{"formula": "monoclinic ordered BiI0.5Cl0.5", "sg": "C2/m, No. 12", "case": "temperature: 600, bands: hse06", "xc": "Boltzmann transport at a constant relaxation time (r2SCAN's bands fitted to HSE06's, with spin-orbit coupling)", "Seebeck coefficient α (no doping, 600 K) [uV/K]": -13}